First-principles data

MACE-MPA-0+D3(BJ) (machine-learned potential) gives MoW3S8 in Imm2 a volume of the conventional unit cell of 431.0 Å³ and a number of formula units Z of 2. PBE predicts that CoPt in Pm-3m has a volume of the conventional unit cell (2 atoms) of 27.45 Å³. r2SCAN predicts that Si4 Ti1 W1 in P6_422, hexagonal has a volume of the conventional unit cell (Z = 3) of 244.6 Å³. PET-MAD-S 1.6 (machine-learned potential) predicts that Ge3Si3C in Cm has a volume of the conventional unit cell (Z = 4) of 503.7 Å³.